Calculated properties

Q: What does r2SCAN give for monoclinic Ag1 Ge1 Se4 Sn2 (#10)?
A: The product of resistivity and electron mean free path along the least favourable axis is 29.8 ×10⁻¹⁶ Ω m².

Task: estimate the r2SCAN result for a (101) slab of tetragonal Ba1 Ge2 P2 (#105) (top layer 2 Ge, then Ge and BaP2, from the bulk band edges).
Answer: surface electron affinity (EA) 3.56 eV

Q: What does r2SCAN+rVV10 give for monoclinic Bi4 P6 Se18 (#14)?
A: The calculated band gap Eg is 1.54 eV.

Q: What does optPBE-vdW give for a (100) slab of tetragonal Pt2 Rh1 Zn1 (#139) (7.7 Å slab)?
A: The work function φ is 5.28 eV.

Task: estimate the r2SCAN result for BaSr3Si2 (Pmc21).
Answer: mean ε∞ 13.62

Q: What does r2SCAN give for tetragonal Al1 La2 O1 Y1 (#123)?
A: The avg. Bader charge (La) is 1.04 e, the avg. Bader charge (Y) is 1.27 e, the avg. Bader charge (Al) is -1.82 e and the avg. Bader charge (O) is -1.52 e.

Task: estimate the HSE06 with spin–orbit coupling result for stibnite Sb2S3 (Pnma).
Answer: intrinsic a-axis conductivity normalised by the relaxation time τ at 900 K 3.4e-05 ×10¹⁸ per Ω m s, σbb/τ at zero doping and T = 900 K 0.00038 ×10¹⁸ per Ω m s and c-axis electrical conductivity per relaxation time σ/τ of the undoped material at 900 K 8.5e-05 ×10¹⁸ per Ω m s

Q: What does r2SCAN give for a neutral O vacancy (V_O) in 6H-LiBa3Ir2O9?
A: The vacancy-induced change in total magnetic moment is 0.12 Bohr magnetons.

Q: What does r2SCAN give for monoclinic strontium dioxide (#15)?
A: The me* (DOS) is 1.6 m_e, the effective conduction band density of states (300 K) is 5e+19 per cm³, the energy separation to the next conduction band is 0.28 eV, the effective mass of holes is 3.3 m_e, the mdh* is 10 m_e and the valence band effective density of states Nv at 300 K is 8.2e+20 per cm³.

Q: What does r2SCAN give for hexagonal ordered ZnGa0.5Al1.5 (#194)?
A: The 450 nm reflectance is 90 %, the 550 nm reflectance is 91 %, the 633 nm reflectance is 90 % and the 650 nm reflectance is 89 %.

Task: estimate the r2SCAN+rVV10 result for monoclinic Ag5 Se7 Sn2 (#5).
Answer: product of resistivity and electron mean free path along the least favourable axis 77.7 ×10⁻¹⁶ Ω m²

Q: What does r2SCAN give for orthorhombic Ca2 In2 Zn1 (#38)?
A: The cell volume per atom is 25.8 A^3/atom.

Task: estimate the r2SCAN result for orthorhombic P1 Ti1 V1 (#62).
Answer: imaginary part of the interband dielectric function at 3 eV 17 and imaginary part of the interband dielectric function at 5 eV 8.5

Task: estimate the HSEsol result for tetragonal Ge1 Sc1 Te1 (#129).
Answer: average DOS within approximately ±0.2 eV of the Fermi level 0.373 states/eV per atom

Q: What does r2SCAN give for orthorhombic Au1 Hf1 Si1 (#62)?
A: The small-sphere absorption in water over the 400–700 nm range is 12 μm²/μm³ and the small-sphere absorption in water over the 700–1350 nm range is 5.4 μm²/μm³.

Q: What does r2SCAN+U give for hexagonal ferric phosphite (#176)?
A: The band-gap shift per unit pressure is -2.6 meV/GPa, the calculated V(dE_g/dV) is 0.06 eV, the calculated slope of the minimum direct gap vs. ln(V/V0) is -0.02 eV, the relative change in magnetic moment per unit volumetric strain, (dM/M)/(dV/V) is 0.01 and the K is 22.4 GPa.